DFT results

orthorhombic Ba$_5$Ga$_2$As$_6$ (Pbam) | r²SCAN+rVV10 | plasma energy 0.31 eV | root-mean-square Fermi velocity 1.81 ×10⁵ m/s | smallest principal plasma frequency 0.13 eV | maximum plasma frequency 0.47 eV | product of resistivity and electron mean free path along the most favourable axis 485 ×10⁻¹⁶ Ω m²